First-principles data

1. Sc11Pt4Ga9 (Cmmm): DFT (r2SCAN) energy above the hull (EAH) 26 meV atom⁻¹, E_coh 4.76 eV per atom, density of states at the Fermi energy 0.43 per eV per atom, γ_band 24.5 mJ/(mol K²), ρ 7.10 g/cm3, SOC-corrected formation energy -0.894 eV per atom
2. Sc3Pt2CuIn3 (P-62m): DFT (r2SCAN) energy above the hull (EAH) 0.0 meV atom⁻¹, E_coh 4.72 eV per atom, density of states at the Fermi energy 0.38 per eV per atom, γ_band 8.19 mJ/(mol K²), ρ 9.15 g/cm3, SOC-corrected formation energy -0.875 eV per atom
3. Cu8ZnGe2 (Immm): DFT (r2SCAN) energy above the hull (EAH) 61 meV atom⁻¹, E_coh 3.64 eV per atom, density of states at the Fermi energy 0.29 per eV per atom, γ_band 7.4 mJ/(mol K²), ρ 8.48 g/cm3
4. La6Ru2Zn (C2/m): DFT (r2SCAN) energy above the hull (EAH) 87 meV atom⁻¹, E_coh 4.40 eV per atom, density of states at the Fermi energy 0.89 per eV per atom, γ_band 18.81 mJ/(mol K²), ρ 6.91 g/cm3